{"compound": "CrVNbN3", "space_group": "I4mm, #107", "method": "LDA", "remark": "another spin order may be lower", "total spin moment per formula unit [μB]": 1.43}
{"compound": "LaCu2Au4", "space_group": "I4/mmm, #139", "method": "r2SCAN", "magnetic moment per formula unit [μB]": 0.00}
{"compound": "InBr2", "space_group": "I41/a", "method": "r2SCAN", "net moment per formula unit [μB]": 0.00}
{"compound": "CrRh6Pt", "space_group": "P4/mmm, #123", "method": "PBEsol", "total spin moment per formula unit [μB]": 0.61}
{"compound": "AgScO2", "space_group": "Pna21, #33", "method": "r2SCAN", "magnetic moment per formula unit [μB]": 0.00}
{"compound": "MgZn7O8", "space_group": "P3m1, #156", "method": "r2SCAN", "total spin moment per formula unit [μB]": 0.00}
{"compound": "ScIrGe", "space_group": "Pnma", "method": "r2SCAN", "magnetic moment per formula unit [μB]": 0.00}
{"compound": "K2PtTe2", "space_group": "Immm", "method": "HSE06+D3", "net magnetic moment per f.u. [μ_B]": 0.00}
{"compound": "lithium aluminium oxide (LiAlO2)", "space_group": "I-42d, #122", "method": "HSE06", "total magnetic moment per formula unit [μB]": 0.00}
{"compound": "CaInN", "space_group": "P4/nmm, #129", "method": "r2SCAN", "magnetic moment [μB/formula unit]": 0.00}
{"compound": "SrFeSnBi", "space_group": "I4/mmm, #139", "method": "PBEsol", "total spin moment [μB per formula unit]": 0.00}
{"compound": "NaFe3O5", "space_group": "P21", "method": "PBE", "magnetic moment [μB/formula unit]": 0.00}
{"compound": "Pb31GeSe32", "space_group": "R3m", "method": "r²SCAN+rVV10", "magnetic moment per formula unit [μB]": 0.00}
{"compound": "dithorium trisulfide (Th2S3)", "space_group": "Pnma, #62", "method": "r²SCAN+rVV10", "remark": "the magnetic order is undecided", "net magnetic moment [μB per formula unit]": 0.3}
{"compound": "MoCoNi2", "space_group": "F-43m, #216", "method": "PBEsol", "remark": "another spin order may be lower", "total spin moment [μB/formula unit]": 0.80}
{"compound": "SrO", "space_group": "P63/mmc", "method": "HSE06", "total spin moment [μB per formula unit]": 0.00}